DFT results

formula & space group & method & remark & result \\
\hline
KFeO2 & Ima2 & r²SCAN+U & - & unit cell volume (16 atoms) 256.3 Å³ \\
strontium tellurite (SrTeO₃) & Pbcn & r²SCANh & - & unit cell volume 1535 Å³; number of atoms in the cell 80 \\
Sn₃S₂Se₄ & P3̄m1 & PET-OMAD-S+D3(BJ) (machine-learned potential) & doubtful: it relaxed to a cell whose proportions differ from the given one's by over 8% & unit cell volume (Z = 1) 203.8 Å³ \\
Zr3Ti3Te4 & Amm2 & rVV10 & - & unit cell volume 491.4 Å³; number of formula units Z 2 \\
TiW₆ & R3̄m & vdW-DF2 & - & unit cell volume (hexagonal axes) 356.5 Å³; number of formula units Z 3 \\
K₂Nb₂Si₃O₁₂ & C2/c & r2SCAN & - & unit cell volume 1066 Å³; number of formula units Z 4 \\
PbSn₄SeTe₄ & I4/mmm & PBEsol & - & unit cell volume (20 atoms) 610.8 Å³; volume per atom 30.54 Å³ \\
LaRu2P2 & I4/mmm & PBEsol & - & unit cell volume (Z = 2) 170.5 Å³ \\
Cs₆CdZnCl₁₀ & I4̄2m & PBEsol & - & unit cell volume 1225 Å³; number of formula units Z 2 \\
C₉H₈OS & P2₁2₁2₁ & r²SCAN+rVV10 & - & unit cell volume (Z = 4) 794.2 Å³ \\
Ti₂MoGe₂Si₄ & C222 & HSEsol & - & unit cell volume (Z = 2) 249.9 Å³; volume per atom 13.88 Å³ \\
Sn₅Si₃ & Amm2 & LDA & - & unit cell volume 438.9 Å³; number of formula units Z 2; volume per atom 27.43 Å³ \\
ScMn₂Ni₄Si₂ & I4/mmm & r2SCAN & - & unit cell volume 232.2 Å³; number of atoms in the cell 18 \\
MnFe₃ & Cmmm & SevenNet-0 (machine-learned potential) & - & unit cell volume (Z = 2) 86.16 Å³ \\
Sr₆Au₂S & Pnnm & r2SCAN & - & unit cell volume (Z = 2) 728.1 Å³ \\
strontium gallate (SrGa₂O₄) & P2₁/c & r²SCAN+D3 & - & unit cell volume (56 atoms) 794.1 Å³ \\
Ca₃MgO₄ & Cmmm & vdW-DF-cx & - & unit cell volume (16 atoms) 204.9 Å³ \\
fcc palladium & - & PBE & - & unit cell volume (4 atoms) 61.79 Å³ \\
NaLi₃O₂ & Pn3̄m & PBEsol+D3(BJ) & - & unit cell volume 115.2 Å³; number of formula units Z 2 \\
LaPtSb & F4̄3m & r2SCAN & - & unit cell volume 320.5 Å³; number of atoms in the cell 12; volume per atom 26.71 Å³ \\
HfSnSe₄ & Cmmm & PBEsol & - & unit cell volume (Z = 2) 315.2 Å³ \\
ZrCl₂Br₂ & P2/c & BEEF-vdW & - & unit cell volume 341.4 Å³; number of atoms in the cell 10; volume per atom 34.14 Å³ \\
Fr₂Bi₃ & Fmmm & PBEsol & - & unit cell volume (40 atoms) 1816 Å³ \\
Ta₂NbPO₁₀ & Amm2 & PET-MAD-S 1.6 (machine-learned potential) & - & unit cell volume (28 atoms) 423.4 Å³ \\
In₂GaAlSbAs₃ & P1 & PET-OMat-S+D3(BJ) (machine-learned potential) & - & unit cell volume 215.8 Å³; number of formula units Z 1 \\
WNb & R3̄m & PET-OMAD-S (machine-learned potential) & - & unit cell volume (hexagonal axes, 6 atoms) 101.8 Å³ \\
SmCdSn & Pnma & PBEsol & - & unit cell volume (Z = 4) 299.6 Å³ \\
Hf₂ZrGe₂O₁₀ & R3m & r2SCAN & - & unit cell volume (hexagonal axes, 45 atoms) 453.5 Å³; volume per atom 10.08 Å³ \\
manganese metagermanate (MnGeO₃) & Pnna & r²SCAN+U & - & unit cell volume 208.8 Å³; number of formula units Z 4 \\
LiAg₃TiS₄ & P4̄3m & SevenNet-0+D3(BJ) (machine-learned potential) & - & unit cell volume (9 atoms) 202.5 Å³; volume per atom 22.49 Å³ \\
Zn2GaBiO6 & R3 & HSE06 & - & unit cell volume (hexagonal axes, 30 atoms) 331.3 Å³; volume per atom 11.04 Å³ \\
TiMo₂CN₂ & P3m1 & BEEF-vdW & - & unit cell volume (6 atoms) 61.39 Å³ \\